DFT results

r2SCAN+rVV10 gives NbOSBr in C2/m an E_form of -1.63 eV atom⁻¹. LDA gives an atomically thin sheet of SnTiS2Se2 in P2/m (2 layers) a cleaving energy of 0.24 J m-2.